Calculated properties

tetragonal Li$_{5}$TiNAs$_{2}$ [P4/mmm]
functional: MACE-MPA-0 (machine-learned potential)
unit cell volume: 125.5 Å³
number of formula units Z: 1

orthorhombic SrAg$_{2}$SnS$_{4}$ [I222]
functional: r2SCAN
unit cell volume: 384.6 Å³
number of atoms in the cell: 16

hexagonal ZrBeAl [P$\bar{6}$m2]
functional: r2SCAN+rVV10
unit cell volume (3 atoms): 47.22 Å³

trigonal Co$_{7}$RhNi$_{2}$ [P3m1]
functional: MACE-MPA-0 (machine-learned potential)
unit cell volume: 113.9 Å³
number of formula units Z: 1

monoclinic Pd$_{2}$Au$_{3}$Ag [C2/m]
functional: PBEsol
unit cell volume (Z = 2): 192.5 Å³

trigonal VPt$_{2}$Al$_{3}$ [P$\bar{3}$m1]
functional: r2SCAN
unit cell volume: 1204 Å³
number of atoms in the cell: 78

tetragonal ordered Mg$_{0.5}$Cd$_{0.25}$Zn$_{0.25}$O [P4mm]
functional: rev-vdW-DF2
unit cell volume (8 atoms): 94.88 Å³

Ni-diopside (CaNiSi$_{2}$O$_{6}$)
functional: rigid-ion Morse (force field)
unit cell volume: 446.2 Å³
number of formula units Z: 4
volume per atom: 11.16 Å³

tetragonal Eu$_{3}$ScPt$_{4}$ [P4/mmm]
functional: SevenNet-0 (machine-learned potential)
unit cell volume (8 atoms): 177.1 Å³

cubic In$_{4}$SnS$_{4}$ [Pa$\bar{3}$]
functional: BEEF-vdW
unit cell volume: 2074 Å³
number of formula units Z: 8
volume per atom: 28.80 Å³

In4AlPSb4 [R3m]
functional: HISS
unit cell volume (hexagonal axes): 940.9 Å³
number of formula units Z: 3

orthorhombic Ba$_{2}$InAlO$_{5}$ [Imma]
functional: rMS-RPBEl
unit cell volume (36 atoms): 568.6 Å³

hexagonal Ti$_{4}$MoC$_{4}$N [P6$_{3}$/mmc]
functional: r2SCAN
unit cell volume: 199.6 Å³
number of atoms in the cell: 20

Rb3CuAu3 [Cmcm]
functional: r2SCAN+rVV10
unit cell volume (Z = 4): 820.4 Å³
volume per atom: 29.30 Å³

cubic LaRu$_{4}$Sb$_{12}$ [Im$\bar{3}$]
functional: PBEsol
unit cell volume: 795.8 Å³
number of formula units Z: 2
volume per atom: 23.40 Å³

trigonal W$_{2}$Mo$_{2}$S$_{7}$Se [P3m1]
functional: GFN1-xTB (tight binding)
unit cell volume: 209.9 Å³
number of formula units Z: 1
volume per atom: 17.49 Å³

orthorhombic Ru$_{2}$Ge [Pnma]
functional: r2SCAN
unit cell volume: 165.0 Å³
number of atoms in the cell: 12
volume per atom: 13.75 Å³

tetragonal KInClBr [P4mm]
functional: MACE-MPA-0 (machine-learned potential)
unit cell volume: 123.8 Å³
number of formula units Z: 1

MoW2Pt6Cu3 [Cmmm]
functional: PET-OMat-S (machine-learned potential)
unit cell volume: 352.2 Å³
number of atoms in the cell: 24

orthorhombic Co$_{2}$RhNi$_{3}$Sc$_{6}$ [Immm]
functional: HSE06
unit cell volume: 373.3 Å³
number of formula units Z: 2

tetragonal Ca$_{5}$Ga$_{4}$Pb [P4/mmm]
functional: HSE06
unit cell volume (Z = 1): 259.4 Å³

tetragonal CsInCl$_{3}$ [I4/m]
functional: r2SCAN+rVV10
unit cell volume: 3122 Å³
number of formula units Z: 20

double perovskite Sr$_{2}$AlTaO$_{6}$ [Fm$\bar{3}$m]
functional: r2SCAN+rVV10
unit cell volume (Z = 4): 468.4 Å³
volume per atom: 11.71 Å³

tetragonal MgAg$_{2}$SiSe$_{4}$ [I$\bar{4}$2m]
functional: SCAN
unit cell volume: 398.2 Å³
number of atoms in the cell: 16

KCaP3O9 [P-6c2]
functional: r2SCAN
unit cell volume: 419.2 Å³
number of formula units Z: 2
volume per atom: 14.97 Å³

orthorhombic SrZnO$_{2}$ [Pnma]
functional: LDA
unit cell volume: 208.0 Å³
number of atoms in the cell: 16
volume per atom: 13.00 Å³

orthorhombic CdGa$_{2}$As$_{2}$ [Cmmm]
functional: r2SCAN+D3(BJ)
unit cell volume: 202.7 Å³
number of atoms in the cell: 10

BeTe [F-43m]
functional: rev-vdW-DF2
unit cell volume: 180.4 Å³
number of formula units Z: 4

orthorhombic PtSn$_{4}$ [Ccce]
functional: PET-OMat-S (machine-learned potential)
unit cell volume: 496.7 Å³
number of atoms in the cell: 20
volume per atom: 24.84 Å³

Na2ZrSe3 [C2/m]
functional: r2SCAN
unit cell volume: 575.3 Å³
number of atoms in the cell: 24

orthorhombic Sr$_{2}$Bi$_{2}$O$_{5}$ [Pnma]
functional: BEEF-vdW
unit cell volume (36 atoms): 722.2 Å³
volume per atom: 20.06 Å³

beta-MoSi2 [P6222]
functional: r2SCAN
unit cell volume (Z = 3): 119.9 Å³